1. Bi2ScO4Br (space group P4/mmm): r2SCAN net moment 0.0 μB per atom